Computed values

Within r²SCAN, Pb2BiVO6 [Cmc21, no. 36] is found to have a net moment of 0.00 μB per formula unit. PdAuRe2N4 [Pmm2, no. 25] was studied in r²SCAN, where its net moment equals 0.00 μB per formula unit.